Calculated properties

According to r²SCAN, Nb2 O5 Sr2 (P1̄) has a unit-cell volume of 1065 Å³, a number of formula units Z of 8 and a volume per atom of 14.79 Å³.

At the LAK level, Au1 Ba1 Cu1 Ge2 (I4̄m2) shows a unit-cell volume of 226.9 Å³ and a number of atoms in the cell of 10.

According to r²SCAN, ordered Ga₀.₄Al₀.₆As₀.₄Sb₀.₆ (R3m) has a unit-cell volume (hexagonal axes) of 799.6 Å³ and a number of atoms in the cell of 30.

At the r²SCAN level, Mg3 Pd2 Zn1 (P4/mmm) shows a unit-cell volume of 97.26 Å³ and a number of formula units Z of 1.